{"formula": "caesium tin iodide", "sg": "Pnma, no. 62", "xc": "PBE0", "remark": "it relaxed far from the starting structure", "unit-cell volume (Z = 4) [Å³]": 954.4}
{"formula": "TiAl2", "sg": "P-3m1, no. 164", "xc": "DFT (PBEsol)", "unit cell volume (Z = 1) [Å³]": 48.87}
{"formula": "Hf4Nb", "sg": "P-3m1, no. 164", "xc": "PET-OMat-S (machine-learned potential)", "volume of the unit cell [Å³]": 217.5, "number of atoms in the cell": 10}
{"formula": "Sr4PtPd", "sg": "P-1", "xc": "MACE-MPA-0 (machine-learned potential)", "cell volume (Z = 1) [Å³]": 240.9}
{"formula": "ScAlP2", "sg": "P-4m2, no. 115", "xc": "PET-MAD-S 1.6 (machine-learned potential)", "unit cell volume [Å³]": 93.35, "number of atoms in the cell": 4}
{"formula": "trichromium tetroxide", "sg": "I4_1/amd, no. 141", "xc": "r2SCAN+U", "cell volume V [Å³]": 291.2, "number of atoms in the cell": 28, "volume per atom [Å³]": 10.40}
{"formula": "ordered ZnS0.5Se0.25Te0.25", "sg": "Cm, no. 8", "xc": "PET-OMAD-S (machine-learned potential)", "unit-cell volume [Å³]": 353.1, "number of atoms in the cell": 16}
{"formula": "hafnium(IV) carbide", "sg": "P6_3/mmc, no. 194", "xc": "r2SCAN meta-GGA", "conventional cell volume (8 atoms) [Å³]": 99.92, "volume per atom [Å³]": 12.49}
{"formula": "Na3W2Mo2O13", "sg": "I4/mmm", "xc": "r2SCAN meta-GGA", "volume of the conventional unit cell (Z = 2) [Å³]": 490.4}
{"formula": "Mg3VO4", "sg": "Cmmm", "xc": "HSE06 hybrid DFT", "cell volume V (16 atoms) [Å³]": 151.2, "volume per atom [Å³]": 9.450}
{"formula": "IrPt4Al2Si", "sg": "Pbam", "xc": "r2SCAN meta-GGA", "unit-cell volume (16 atoms) [Å³]": 227.7}
{"formula": "ordered Ta0.5Nb0.5N", "sg": "P-6m2, no. 187", "xc": "PET-OMat-S (machine-learned potential)", "unit cell volume [Å³]": 88.21, "number of atoms in the cell": 8}